First-principles data

DFT (r2SCAN) gives zinc beryllium telluride (ZnBe2Te3) in Cc, monoclinic a κL along a at 300 K (BTE, r2SCAN) of 18.09 W/(m K), a lattice thermal conductivity along the b axis at 300 K (BTE, r2SCAN) of 16.04 W/(m K), a lattice thermal conductivity κL in the c direction at 300 K from the phonon BTE with the r2SCAN functional of 17.87 W/(m K), a Λ50 at 300 K (phonon BTE, r2SCAN) of 212.8 nm, an average lattice thermal conductivity κL at 300 K without isotope scattering (Boltzmann transport equation, r2SCAN) of 18.83 W/(m K) and a Γ_4ph/Γ_total of heat-carrying phonons at 300 K (r2SCAN, BTE) of 7.3 %. r²SCAN with HSE06 band edges predicts that C on N's site in Ba2VN3 in Cmce (site 8e at 0.25 0.28 0.25, in the growth that favours it most) (remark: further charges may be stable) has a formation energy E_f of the defect with charge 0 for a Fermi level at the top of the valence band of 1.61 eV and a formation energy E_f of the defect with charge -1 for a Fermi level at the top of the valence band of 2.52 eV. DFT (r2SCAN) gives K2Hg2(SO3)Cl4 in P21/m a calculated smallest valence-to-conduction band separation at the same k-point of 3.10 eV and a calculated band gap including spin-orbit coupling of 2.70 eV. DFT-PBEsol gives Dy5Mg2 in I4/mmm an atomic volume of 27.8 Å³/atom. DFT (r2SCAN) gives the Sc-Co-Ag-Zn compound Sc2Co2AgZn5 in P4/mbm, tetragonal an atomic volume of 15.2 Å³/atom. DFT (r2SCAN) gives S1 Se2 Ta2 in P21/m, monoclinic a bare Drude plasma energy of 2.06 eV, a lowest bare plasma energy over all polarisations of 1.19 eV, a lowest volume plasmon energy Ep of 21.72 eV, a solar energy absorption of an opaque layer of 60 %, a daylight transmittance of a 10 nm film of 42 % and a spectral width of the indefinite-permittivity range of 0.00 eV. DFT (r2SCAN) gives indium gallium rhodium sulfide (InGaRhS4) in Imma, orthorhombic an ε1 at 633 nm of 6.7 and an imaginary part of the dielectric constant at a wavelength of 633 nm of 3.5. r²SCAN+rVV10 gives iron selenide (Fe2Se) in Cmcm, orthorhombic an overall nucleus-to-nucleus thickness of the 2D sheet of 5.41 angstrom, a bulk layer spacing d of 8.10 angstrom and a minimum interatomic separation between neighbouring layers of 3.69 angstrom. DFT (r2SCAN) predicts that the Ba-Mg-Zn compound Ba2MgZn5 in P1, triclinic has a shortest Zn–Zn distance of 2.48 angstrom, a minimum Mg–Zn interatomic distance of 2.82 angstrom and a minimum Ba–Zn interatomic distance of 3.27 angstrom. DFT (r2SCAN) predicts that the Mn-Ni-Cu compound MnNiCu2 in I4/mmm, tetragonal has an atomic volume of 11.8 Å³/atom. DFT (r2SCAN) predicts that Sr2NiNpS5 in Cmc21 has a net magnetization of 0.00 μB/atom. rigid-ion Morse (force field) gives barium tin oxide (Ba3Sn2O7) in Cmmm, orthorhombic ((100) in-plane biaxial strain of -2.4%, no out-of-plane cell relaxation) an E_strain of 13.73 meV/atom and an average in-plane normal stress (+ tensile, − compressive) of -6.684 GPa. DFT (r2SCAN) gives the Mn-Ni-Pt compound Mn2NiPt9 in P4/mmm, tetragonal a site-resolved magnetic moment (Mn) of 4.07 μB and a site-resolved magnetic moment (Ni) of 1.01 μB. DFT-PBEsol predicts that sodium copper chloride (Na4CuCl5) in R3m, rhombohedral has an electron effective mass m* of 0.47 m_e. DFT (r2SCAN) gives the Ta-Co-Zn compound Ta2Co2Zn in P4/mbm, tetragonal a R at λ = 450 nm of 55 %, a R at λ = 550 nm of 53 %, a R at λ = 633 nm of 52 % and a R at λ = 650 nm of 51 %. DFT (r2SCAN) gives S7 Se1 Sn2 Ta2 in P3m1, trigonal (remark: doubtful: it includes the strain energy of another functional's geometry) an E_f of -0.78 eV atom⁻¹. DFT (r2SCAN) predicts that a (111) slab of yttrium copper oxide (YCu6O8) in Fm-3m, cubic has a specific surface energy of 0.81 J m⁻². DFT (r2SCAN) predicts that the Ba-Mg-Ga compound Ba2Mg2Ga in C2/c, monoclinic has an absolute value of eQV_zz/h at the magnesium nucleus of 6.17 MHz, a highest NQR transition frequency for Mg of 1.77 MHz, a gallium electric field gradient (Vzz) of -1.92 ×10²¹ V/m², a ηQ(Ga) of 0.14, an absolute value of eQV_zz/h at the gallium nucleus of 7.93 MHz and a highest NQR transition frequency for Ga of 3.98 MHz. r²SCAN shifted to the HSE06 gap gives Al1 F1 O4 Sr3 in I4/mcm, tetragonal a direct absorption onset at α = 1 μm⁻¹ of 6.34 eV, a calculated excess of the optical onset over the energy gap of 0.42 eV, a direct absorption onset at α = 10 μm⁻¹ of 7.16 eV, an absorption coefficient at 589 nm from direct transitions of 0.00 per μm and a limiting efficiency of a 0.5-micrometre-thick solar cell based on the direct absorption spectrum of 0.0 %. r²SCAN+U predicts that copper cobalt iron fluoride (CuCoFeF6) in P42nm, tetragonal has a minimum Cu–F interatomic distance of 1.94 angstrom, a minimum Co–F interatomic distance of 1.98 angstrom and a minimum Fe–F interatomic distance of 1.98 angstrom. DFT (r2SCAN) predicts that a (001)-oriented X2-lutetium monosilicate surface (Lu-terminated, with O and O beneath) has a specific surface energy of 1.48 J m⁻². r²SCAN+rVV10 predicts that Ca1 Ge1 Se2 in Pm, monoclinic has an elastic stiffness C44 of 12.4 GPa, an elastic stiffness C55 of 11.3 GPa, an elastic stiffness C66 of 41.5 GPa, an elastic stiffness C15 of 1.5 GPa, an elastic stiffness C25 of 1.4 GPa and an elastic stiffness C35 of 1.4 GPa. DFT (r2SCAN) gives the Sc-Rh-Au compound Sc3Rh2Au in P4/mmm, tetragonal a PDOS(EF) of scandium 3d orbitals per eV per atom of Sc of 0.42, a PDOS(EF) of rhodium 4d orbitals per eV per atom of Rh of 0.23 and a PDOS(EF) of gold 5d orbitals per eV per atom of Au of 0.096. r²SCAN+D4 predicts that the Zr-Bi compound ZrBi3 in I4/mcm, tetragonal (remark: the magnetic order is undecided) has a highest magnetic moment on any atom of 0.23 μB, a magnetization of 0.03 T, an absolute spin polarisation at the Fermi level of 5 % and a magnetic energy difference ΔE = E_other − EFM (lowest-energy other order) of 1 meV per magnetic atom. r²SCAN+U predicts that pyroxmangite (manganese(II) metasilicate) has a percentage of the positive CTE contribution offset by negative-Grüneisen modes at 300 K (r2SCAN+U) of 0.00 % and a mean linear CTE at 300 K (r2SCAN+U, full QHA) of 6.9 ppm/°C. r²SCAN+rVV10 shifted to the HSE06 gap gives C10H16O5 in P1 a zero-frequency electronic refractive index of 1.57, an ε∞ of 2.46, a refractive index at a wavelength of 589 nm of 1.58, a long-wavelength birefringence of 0.038, a birefringence value (Δn) at λ = 589 nm of 0.039 and an Abbe's number of 77. r²SCAN with hybrid band edges gives amorphous Si0.9Ca0.1O1.9 on 4H-SiC (remark: a learned potential made the glass) a hole tunneling barrier of 2.684 eV. DFT (r2SCAN) predicts that RbInP2O7 in P21/c (at 300 K) has a median velocity of the phonons responsible for heat conduction of 2.0 km s⁻¹. r²SCAN+rVV10 gives actinium rhodium bromide (Ac2RhBr) in R-3m, rhombohedral a minimum Ac–Rh interatomic distance of 2.96 angstrom and a minimum Ac–Br interatomic distance of 3.51 angstrom. optB86b-vdW gives the Nb-Cr compound Nb5Cr in Cmmm, orthorhombic an atomic volume of 16.9 Å³/atom. DFT (r2SCAN) predicts that the Sc-Mg-Zn compound Sc4MgZn3 in R-3m, rhombohedral (remark: metallic, and in good metals electrons carry most of the heat) has a κel at 300 K from the Wiedemann–Franz relation of 22 W/(m K), a bulk modulus divided by modulus of rigidity of 1.65, a longitudinal sound velocity vL of 5.55 km s⁻¹, a transverse wave speed cT of 3.21 km s⁻¹, a Debye-averaged speed of sound of 3.56 km s⁻¹, a Debye characteristic temperature of 394 K and a glass limit of κ_lat of 0.92 W/(m K). DFT (r2SCAN) gives the Sc-Zr-Co compound Sc3ZrCo in C2/m, monoclinic a N(EF) of 0.95 per eV per atom.